{"compound": "rhombohedral Th3N4 (01-15) surface", "space_group": "#166", "system": "N-terminated, with ThN beneath", "method": "r²SCAN", "computed surface band gap [eV]": 1.63}
{"compound": "tetragonal Tl2Ga2AlAs5", "space_group": "#119", "method": "HSE", "computed bandgap energy [eV]": 0.2}
{"compound": "Rh5Zn4Al", "space_group": "P4/mmm", "method": "r²SCAN", "g(EF) [per eV per atom]": 0.38}
{"compound": "tetragonal Mn3Al5", "space_group": "#139", "method": "PBEsol+DMFT at 600 K with a fixed double counting, paramagnetic", "DMFT gap in the paramagnetic phase [eV]": 0.0, "equal-time local moment from DMFT [μ_B]": 2.883, "DMFT local moment m_loc on long timescales [μ_B]": 2.44}